Crystal & Symmetry & Case & Theory & Remark & Result \\
\hline
Mg7NiO8 & P4/mmm & (001) surface, ending in Mg2O2 over Mg2O2 and MgNiO2, from the bulk band edges & r2SCAN+U & - & VBM depth below vacuum 5.05 eV \\
Cu13CrSi3S16 & P-43n & - & DFT (r2SCAN) & metallic, and in good metals electrons carry most of the heat & K/G 2.44; longitudinal sound velocity v$_L$ 5.67 km s⁻¹; shear-wave speed c$_s$ 2.92 km s⁻¹; Debye-averaged speed of sound 3.27 km s⁻¹; Debye temperature 378 K; glass limit of κ$_{lat}$ 0.96 W/(m·K) \\
orthorhombic VTiO$_4$ & Pmc2$_1$ & - & DFT (r2SCAN) & - & volume 11.0 Å3/atom \\
(100) monoclinic InAg$_2$Sr$_2$ surface & C2/c & 10.3 Å thick & DFT (PBEsol) & - & surface energy σ 0.62 J/m² \\
amorphous Si65La30B5 oxide & - & - & r2SCAN+rVV10 & a learned potential made the glass & Born effective charge averaged over B atoms 2.36 e; Born effective charge averaged over La atoms 3.94 e; Born effective charge averaged over O atoms -1.87 e; Born effective charge averaged over Si atoms 3.26 e \\
rhombohedral In$_5$N$_2$P$_2$Sb & R3m & - & PET-OMat-S (machine-learned potential) & - & formation energy 0.11 eV per atom \\
monoclinic Mg$_2$Ge$_3$O$_8$ & C2/m & - & DFT (r2SCAN) & - & average ε$_∞$ 3.284; directionally averaged long-wavelength refractive index 1.812 \\
cubic PdScLiGe & F$\bar{4}$3m & $\mathrm{Lu_{Sc}}$ center, 12.5% Lu-doped & DFT (r2SCAN) & - & calculated largest gap near E$_F$ 0.668 eV; calculated E$_{LUMO}$ − E$_{HOMO}$ 0.668 eV \\
(011) orthorhombic Ge$_2$SiS$_6$ surface & Ibam & - & DFT (r2SCAN) & - & VBM depth below vacuum 6.59 eV \\
rhombohedral SnIn$_3$O$_6$ & R$\bar{3}$ & - & DFT (r2SCAN) & - & formation energy -1.70 eV per atom \\
hexagonal PdCaTe & P6$_3$/mmc & - & HSE06+SOC & - & electrical conductivity per relaxation time σ/τ of the undoped material at room temperature 0.036 ×10¹⁸ per Ω m s; electrical conductivity per relaxation time σ/τ of the undoped material at 600 K 0.37 ×10¹⁸ per Ω m s; electrical conductivity per relaxation time σ/τ of the undoped material at 900 K 1.2 ×10¹⁸ per Ω m s \\
(001) orthorhombic distrontium silicate surface & - & terminated by Sr over 2 O & DFT (r2SCAN) & - & surface relaxation Δz of the outer Sr atoms (relative to the slab center, outward positive) -0.18 Å \\